Calculated properties

| crystal | functional | remark | inverse interface capacitance with relaxed ions [m²/F] | added equivalent oxide thickness with relaxed ions [Å] |
|---|---|---|---|---|
| Pnma LaScO3(001) on Fm-3m Ag(110) | r2SCAN+rVV10 | an idealized interface; this method failed its lab check | 0.8 | 0.3 |
| Si2CN4(100) [Aea2]/Cu(110) [Fm-3m] interface | r2SCAN+rVV10 | an idealized interface; this method failed its lab check | -1.8 | -0.6 |